{"compound": "orthorhombic Cu2AgRbCl4", "space_group": "I222", "method": "r2SCAN+rVV10", "elastic modulus c11 [GPa]": 34.0, "elastic modulus c12 [GPa]": 17.9, "elastic modulus c13 [GPa]": 14.3, "elastic modulus c22 [GPa]": 27.7, "elastic modulus c23 [GPa]": 10.4, "elastic modulus c33 [GPa]": 22.5}
{"compound": "monoclinic BiCsO2", "space_group": "C2/c", "method": "r²SCAN", "elastic modulus c44 [GPa]": 12.9, "elastic modulus c55 [GPa]": 27.4, "elastic modulus c66 [GPa]": 8.5, "elastic modulus c15 [GPa]": -1.2, "elastic modulus c25 [GPa]": 2.2, "elastic modulus c35 [GPa]": -8.1}
{"compound": "monoclinic sodium orthothioborate", "space_group": "C2/c", "method": "r²SCAN", "elastic modulus c11 [GPa]": 41.8, "elastic modulus c12 [GPa]": 11.4, "elastic modulus c13 [GPa]": 12.7, "elastic modulus c22 [GPa]": 44.5, "elastic modulus c23 [GPa]": 9.2, "elastic modulus c33 [GPa]": 55.1}
{"compound": "monoclinic Au4PdTi", "space_group": "C2/m", "method": "r²SCAN", "elastic modulus c11 [GPa]": 244, "elastic modulus c12 [GPa]": 136, "elastic modulus c13 [GPa]": 133, "elastic modulus c22 [GPa]": 235, "elastic modulus c23 [GPa]": 126, "elastic modulus c33 [GPa]": 262}
{"compound": "orthorhombic Ti6SiC4", "space_group": "Cmcm", "method": "r²SCAN", "elastic modulus c44 [GPa]": 130, "elastic modulus c55 [GPa]": 170, "elastic modulus c66 [GPa]": 184}
{"compound": "monoclinic Ta2MnTe4", "space_group": "C2/m", "method": "r²SCAN", "elastic modulus c11 [GPa]": 102, "elastic modulus c12 [GPa]": 37.3, "elastic modulus c13 [GPa]": 26.2, "elastic modulus c22 [GPa]": 106, "elastic modulus c23 [GPa]": 51.8, "elastic modulus c33 [GPa]": 141}
{"compound": "rhombohedral CoHgF2", "space_group": "R-3m", "method": "r2SCAN+U+rVV10", "remark": "elastically unstable", "elastic modulus c11 [GPa]": 81.3, "elastic modulus c12 [GPa]": 29.6, "elastic modulus c13 [GPa]": 7.6, "elastic modulus c33 [GPa]": 33.8, "elastic modulus c44 [GPa]": -3.1, "elastic modulus c14 [GPa]": 0.0}
{"compound": "Mg2Zn3Ga", "space_group": "Cm", "method": "r²SCAN", "elastic modulus c46 [GPa]": 12.5}